Ca5Ag4Au [P4/mmm] / r2SCAN / formation energy -0.4 eV/atom
C15 Co2La / r²SCAN+rVV10 / formation energy 0.1 eV/atom